DFT results

CoIrPt4 (space group Cmmm) by PBEsol → unit cell volume 170.6 Å³, number of atoms in the cell 12, volume per atom 14.21 Å³
MoSn3Cu8Se4S8 (space group Cm) by r2SCAN → unit cell volume 990.2 Å³, number of atoms in the cell 48
AlCd2SbSe2 (space group P3m1) by r2SCAN+rVV10 → unit cell volume (Z = 1) 171.4 Å³
Pt2Ca2SiGe (space group P2_1) by BEEF-vdW → unit cell volume 271.4 Å³, number of atoms in the cell 12, volume per atom 22.62 Å³
Fe6MoTi2 (space group I4_1/amd) by r2SCAN → unit cell volume (Z = 4) 473.0 Å³
Bi2BaO4 (space group C2/m) by PBEsol → unit cell volume 283.1 Å³, number of atoms in the cell 14
RhRu3 (space group P-6m2) by LDA → unit cell volume 52.54 Å³, number of formula units Z 1
In (space group Im-3m) by HSE06 → unit cell volume 54.03 Å³, number of atoms in the cell 2
half-Heusler PtScSb by WC → unit cell volume (Z = 4) 254.7 Å³, volume per atom 21.23 Å³
Al3MnN (space group P4/mmm) by SevenNet-l3i5 (machine-learned potential) (remark: doubtful: it relaxed to a cell whose proportions differ from the given one's by over 8%) → unit cell volume (Z = 1) 62.69 Å³
delafossite CuScO2 (space group R-3m) by r2SCAN → unit cell volume (hexagonal axes, 12 atoms) 152.5 Å³
Hg2Fr3F7 (space group I4/mmm) by r2SCAN → unit cell volume 520.3 Å³, number of formula units Z 2
Co6NbTa (space group P4/mmm) by PBE → unit cell volume 96.24 Å³, number of formula units Z 1
WCr6Si (space group Pm-3) by PBEsol → unit cell volume 95.67 Å³, number of atoms in the cell 8, volume per atom 11.96 Å³
Ag32WSc31 (space group Im-3m) by r2SCAN → unit cell volume (128 atoms) 2531 Å³
rock-salt MgSe (space group Fm-3m) by PBEsol → unit cell volume 161.9 Å³, number of atoms in the cell 8, volume per atom 20.23 Å³
Li2NaBi (space group Fm-3m) by PBE → unit cell volume 343.2 Å³, number of formula units Z 4
AgCuB2C8N8 (space group F-43m) by r2SCAN → unit cell volume (80 atoms) 1375 Å³
Cu2AgP2 (space group R-3m) by r2SCAN+rVV10 → unit cell volume (hexagonal axes) 237.0 Å³, number of formula units Z 3
ReTh2CrN6 (space group Fm-3m) by r2SCAN → unit cell volume 467.6 Å³, number of atoms in the cell 40, volume per atom 11.69 Å³
ReSTe (space group P-6m2) by PBE+D3(BJ) → unit cell volume 120.9 Å³, number of formula units Z 2
BaNa2 (space group P6/mmm) by r2SCAN → unit cell volume 146.8 Å³, number of atoms in the cell 3
CdMgCl4 (space group C2/m) by PBEsol+D3 → unit cell volume (12 atoms) 271.5 Å³
GaAgCd2Te4 (space group I-42m) by LDA → unit cell volume 494.8 Å³, number of atoms in the cell 16